compound & symmetry & system & theory & E$_{vac}$ − E$_{F}$ [eV] \\
\hline
CoFeY$_{2}$Ge$_{2}$C & Cm, monoclinic & (20$\bar{1}$) slab, outermost layer Ge, subsurface Co & r²SCAN & 4.60 \\